Simulation summary

Y impurity at the Ni site of the NiSi(101)/Si(111) heterointerface, incorporated dose: 1.95x10^14 at/cm2 by r2SCAN (remark: another sort of site lies lower; a lone dopant may differ; an idealized interface; this method failed its lab check) -> ΔE_seg (NiSi bulk → interface) -2.77 eV, ΔΦBn (doped − undoped) -0.26 eV
Si in place of Al or Ga at the interface of Al0.25Ga0.75N on GaN(0001), 2.85×10¹⁴ per cm² by r2SCAN -> ΔE_seg (GaN bulk → interface) 0.04 eV, ΔE_seg (Al0.25Ga0.75N bulk → interface) 0.00 eV, impurity transfer energy from bulk GaN to bulk Al0.25Ga0.75N 0.04 eV
Sn incorporated on Ge or Si sites at the boundary between the Ge layer and the underlying Si(001), incorporated dose: 0.84x10^14 at/cm2 by r2SCAN -> impurity energy at the interface relative to the Si interior -0.04 eV, impurity energy at the interface relative to the Ge interior -0.01 eV, band offset shift (Ge − Si) -0.01 eV
Si_Ge at the GeO2/Ge(111) heterointerface, incorporated dose: 1.79x10^14 at/cm2 by r2SCAN (remark: an idealized interface; this method failed its lab check) -> impurity energy at the interface relative to the Ge interior -3.75 eV, electron potential energy step due to the dopant, GeO2 side minus Ge side 0.10 eV
S in place of Si at the interface of CoSi2(001) on Si(001), sevenfold, 1.69×10¹⁴ per cm² by r2SCAN (remark: another sort of site lies lower; the contact is strongly strained; a lone dopant may differ; an idealized interface; this method failed its lab check) -> impurity energy at the interface relative to the Si interior -1.12 eV, ΔE_seg (CoSi2 bulk → interface) -0.71 eV, partition energy in CoSi2 relative to Si -0.40 eV
F as an interstitial at the interface of TiC(111) on 4H-SiC(000-1), 3.05×10¹⁴ per cm² by HSE06 (remark: the reference site may not be converged; a lone dopant may differ; an idealized interface; the same calculation in r2SCAN failed its lab check on Si and Ge) -> impurity segregation energy at the interface with respect to the 4H-SiC bulk -2.10 eV, ΔE_seg (TiC bulk → interface) -0.73 eV, impurity partitioning energy in TiC with respect to bulk 4H-SiC -1.36 eV
As in place of Si at the interface of TiSi(010) on Si(110), 0.8×10¹⁴ per cm² by r2SCAN (remark: the contact is strongly strained; an idealized interface; this method failed its lab check) -> impurity energy at the interface relative to the Si interior -1.03 eV, ΔE_seg (TiSi bulk → interface) -0.75 eV
NiSi2(110)/Si(110) interface with B substituted for Si, incorporated dose: 0.8x10^14 at/cm2 by r2SCAN (remark: a nearly equal site gives another shift; the reference site may not be converged; an idealized interface; this method failed its lab check) -> impurity energy at the interface relative to the Si interior -0.58 eV, ΔE_seg (NiSi2 bulk → interface) -1.25 eV
N impurity on the O site at the Pt(110)/β-Ga2O3(100) interface, incorporated dose: 1.89x10^14 at/cm2 by r2SCAN (remark: a nearly equal site gives another shift; an idealized interface; this method failed its lab check on Si and Ge) -> segregation energy E_seg from the β-Ga2O3 bulk to the interface -1.64 eV, ΔΦBn (doped − undoped) 0.31 eV
Zn substituting for Ga at the Pd(001)/GaAs(001) interface, incorporated dose: 1.56x10^14 at/cm2 by r2SCAN (remark: the reference site may not be converged; an idealized interface; this method failed its lab check on Si and Ge) -> ΔE_seg (GaAs bulk → interface) -0.45 eV
substitutional C on the As or P site at the In0.5Ga0.5P/GaAs(001) heterointerface, incorporated dose: 1.56x10^14 at/cm2 by r2SCAN -> ΔE_seg (GaAs bulk → interface) -0.01 eV, ΔE_seg (In0.5Ga0.5P bulk → interface) -0.20 eV, impurity transfer energy from bulk GaAs to bulk In0.5Ga0.5P 0.19 eV
Y in place of Ni at the interface of NiSi0.5Ge0.5(10-1) on Si0.5Ge0.5(111), 1.88×10¹⁴ per cm² by HSE06 (remark: another sort of site lies lower; a lone dopant may differ; an idealized interface; the same calculation in r2SCAN failed its lab check) -> ΔE_seg (NiSi0.5Ge0.5 bulk → interface) -2.12 eV, ΔΦBn (doped − undoped) -0.13 eV
H as an interstitial at the interface of MoSi2(110) on Si(111), 0.49×10¹⁴ per cm² by r2SCAN (remark: the contact is strongly strained; an idealized interface; this method failed its lab check) -> impurity energy at the interface relative to the Si interior -1.71 eV, ΔE_seg (MoSi2 bulk → interface) -1.32 eV
C-on-N substitutional defect at the interface of In0.25Ga0.75N on (0001)-oriented GaN, incorporated dose: 2.85x10^14 at/cm2 by HSE06 -> ΔE_seg (GaN bulk → interface) -0.17 eV, ΔE_seg (In0.25Ga0.75N bulk → interface) -0.03 eV, impurity transfer energy from bulk GaN to bulk In0.25Ga0.75N -0.15 eV